Formula & Space group & Functional & Result \\
\hline
Pb5Zn2Se3Te4 & Imm2 & DFT (PBEsol) & unit cell volume 793.1 Å³; number of atoms in the cell 28 \\
CGe2Pb4Si & I-42m & r2SCAN meta-GGA & conventional cell volume (16 atoms) 443.7 Å³ \\
LiCdAuSn & F-43m & DFT-LDA & cell volume (16 atoms) 291.7 Å³; volume per atom 18.23 Å³ \\
MgZn3S4 & Cm & DFT (PBEsol) & unit cell volume 320.5 Å³; number of formula units Z 2; volume per atom 20.03 Å³ \\